HSE06+D3 run on GaCl2I (space group C2/m) finished: lowest optical phonon at the zone centre (negative if imaginary) = 28.66 cm⁻¹
MS2 run on tetragonal O₅S₂Sm₂Ti₂ (space group I4/mmm) finished: formation energy = -3.03 eV per atom